{"formula": "S5Sm2U", "sg": "#62", "case": "T/K = 600", "xc": "DFT-r2SCAN", "Λ_median of heat-carrying phonons [nm]": 19, "median phonon group velocity (heat-carrying modes) [km s⁻¹]": 2.3, "median τph (heat carriers) [ps]": 7.0}